barium copper oxide (Ba2CuO3) (space group Immm); r²SCAN; longest distance from Cu to its first shell of neighbours: 2.058 Å